DFT results

| crystal | symmetry | method | result |
|---|---|---|---|
| InTl5Au6Ba2 | Pm | r2SCAN | unit cell volume (14 atoms) 365.3 Å³; volume per atom 26.10 Å³ |
| AlTaHfC | P-6m2 | r2SCAN | volume of the unit cell 121.8 Å³; number of atoms in the cell 8 |